| Formula | Functional | Remark | Result |
|---|---|---|---|
| V₂AlC (0001) (P6₃/mmc) on HoMg (100) (Pm3̄m), fit 3 | r2SCAN+rVV10 | - | W_sep 3.08 J/m²; shortest nearest-neighbor distance across the interface 2.74 Å; work function of V₂AlC minus that of HoMg 1.88 eV |
| Pm-3m VTc(110) on I-42d AgGaSe2(101), fit 2 | r2SCAN+rVV10 | this method failed a lab check: work of separation | W_sep 2.25 J/m² |
| R-3m Bi2Se3(0001) on P42/mmc PtS(100) | r2SCAN+rVV10 | - | W_sep 0.80 J/m²; shortest nearest-neighbor distance across the interface 2.59 Å |
| PdTe (101̄0) (P6₃/mmc) on Sc₂O₃ (110) (Ia3̄) | r2SCAN+rVV10 | this method failed a lab check: work of separation | W_sep 0.46 J/m² |
| CaMg₂As₂ (0001) (P3̄m1) on MgGeO₃ (110) (C2/c) | r2SCAN+rVV10 | - | W_sep 0.81 J/m²; shortest nearest-neighbor distance across the interface 1.97 Å; interface dipole 0.05 eV |
| CoPt (001) (P4/mmm) on MnF₂ (100) (P4₂/mnm) | r2SCAN+rVV10 | this method failed a lab check: work of separation | W_sep 1.18 J/m² |
| CaAg (010) (Cmcm) on 6H SiC (101̄0) | r2SCAN+rVV10 | this method failed a lab check: work of separation | W_sep 2.62 J/m² |
| Ca₂AsI (0001) (R3̄m) on Sb₂Te₃ (0001) (R3̄m) | r2SCAN+rVV10 | - | W_sep 0.163 J/m²; shortest nearest-neighbor distance across the interface 3.98 Å; interface dipole -0.190 eV |
| KF (100) (Fm3̄m) on ZrS₃ (001) (P2₁/m) | r2SCAN+rVV10 | - | W_sep 0.228 J/m²; shortest nearest-neighbor distance across the interface 3.37 Å; interface dipole -0.112 eV |
| I-42d ZnGeP2(110) on Pnma YScO3(100) | r2SCAN+rVV10 | - | W_sep 1.32 J/m²; shortest nearest-neighbor distance across the interface 1.86 Å; interface dipole 1.47 eV |
| scheelite-type CaWO₄ (112) covered by Ni (001) | r2SCAN+rVV10 | this method failed a lab check: a work of adhesion's change between two substrates | W_sep 1.07 J/m²; Wad (capped at 2γ_metal) 1.07 J/m²; contact angle 129 ° |
| KMgF₃ (100) (Pm3̄m) on SiS₂ (010) (Ibam) | r2SCAN+rVV10 | - | W_sep 0.279 J/m²; shortest nearest-neighbor distance across the interface 2.87 Å; interface dipole 0.713 eV |
| FeAl₆ (100) (Cmcm) on Ba₂SnO₄ (001) (I4/mmm) | r2SCAN+rVV10 | this method failed a lab check: work of separation | W_sep 1.02 J/m² |
| Pnma NaMgF3(001) on R3c LiTaO3(11-20) | r2SCAN+rVV10 | - | W_sep 2.19 J/m²; shortest nearest-neighbor distance across the interface 1.99 Å; interface dipole -1.24 eV |
| Ti-terminated 211 MAX-type Ti₂SnC (0001) covered by Mo (110) | r2SCAN+rVV10 | - | W_sep 4.78 J/m²; Wad (capped at 2γ_metal) 4.78 J/m²; contact angle 65 °; interlayer distance at the interface 2.39 Å |
| FeSi-type CoSi (110) covered by Ca (111) | r2SCAN+rVV10 | this method failed its lab check | W_sep 2.54 J/m²; Wad (capped at 2γ_metal) 1.12 J/m²; contact angle 0 ° |